Computed values

We ran r2SCAN+rVV10 on MnC2N2SeS (space group Cm) (remark: not the ground state) and found that its mean Mn-site bond distance (CN = 2) is 2.046 Å.